Computed values

r2SCAN+rVV10 with HSE06 band edges gives Al on Ge's site in PdGeO4 (C2/m) (in equilibrium with the phases into which the crystal would decompose) an E$_f$(q = -1, E$_F$ = E$_{VBM}$) of 2.50 eV.